Calculated properties

According to DFT (r2SCAN), BaPd2Bi2 (space group P4/mmm) has a volume of the conventional unit cell (Z = 1) of 139.0 Å³ and a volume per atom of 27.80 Å³.
At the r²SCAN+rVV10 level, Au2Se (space group Pn-3m) shows a volume of the conventional unit cell (Z = 2) of 166.6 Å³.
According to hybrid DFT (HSE06), BeMnO2 (space group Pna21) has a volume of the conventional unit cell (16 atoms) of 151.7 Å³ and a volume per atom of 9.480 Å³.
According to DFT (r2SCAN), H4MnO2Cl2 (space group C2/m) (remark: not the ground state) has a volume of the conventional unit cell (18 atoms) of 231.3 Å³ and a volume per atom of 12.85 Å³.
According to r²SCAN+rVV10, CuThCsPo3 (space group Pnma) has a volume of the conventional unit cell (24 atoms) of 889.0 Å³ and a volume per atom of 37.04 Å³.
At the DFT (LDA) level, CaIn4Bi2 intermetallic (space group C2/m) shows a volume of the conventional unit cell of 370.8 Å³ and a number of formula units Z of 2.
According to DFT (r2SCAN), tantalum oxide (Ta2O5) (space group Cmmm) has a volume of the conventional unit cell (14 atoms) of 194.0 Å³ and a volume per atom of 13.86 Å³.
At the mBEEF level, titanium palladium phosphide (TiPd5P) (space group P4/mmm) shows a volume of the conventional unit cell of 102.6 Å³ and a number of formula units Z of 1.
According to DFT (r2SCAN), Sr2InTaO6 (space group R3) has a volume of the conventional unit cell (hexagonal axes) of 439.5 Å³, a number of atoms in the cell of 30 and a volume per atom of 14.65 Å³.
At the SevenNet-l3i5 (machine-learned potential) level, La2CH (space group R-3m) shows a volume of the conventional unit cell (hexagonal axes) of 240.3 Å³ and a number of formula units Z of 3.
At the DFT-PBEsol level, Al2PSb (space group R3m) shows a volume of the conventional unit cell (hexagonal axes) of 295.5 Å³, a number of formula units Z of 3 and a volume per atom of 24.63 Å³.
At the DFT (r2SCAN) level, CdLa2B10O19 (space group C2) shows a volume of the conventional unit cell of 659.2 Å³ and a number of atoms in the cell of 64.
At the DFT-PBEsol level, magnesium hafnium oxide (Mg2HfO4) (space group C2/m) shows a volume of the conventional unit cell of 178.5 Å³ and a number of atoms in the cell of 14.
At the DFT-PBEsol level, lead zirconium sulfide (PbZrS3) (space group Pnma) shows a volume of the conventional unit cell (20 atoms) of 454.0 Å³.
According to r²SCAN+SOC, YAgZnAl2 intermetallic (space group I4mm) has a volume of the conventional unit cell (10 atoms) of 190.5 Å³.
At the rVV10 level, TaHfSTe3 (space group P3m1) shows a volume of the conventional unit cell (Z = 1) of 164.2 Å³.